| formula | functional | remark | result |
|---|---|---|---|
| Fm-3m Al(111) on Pna21 MgGeN2(100) | r²SCAN+rVV10 | this method failed a lab check: work of separation | interfacial work of separation 1.91 J m⁻² |
| cubic CsF(100) on top of tetragonal Ba2CaWO6(110) | r²SCAN+rVV10 | - | interfacial work of separation 1.35 J m⁻²; minimum interfacial distance 2.15 Å; interface dipole -1.32 eV |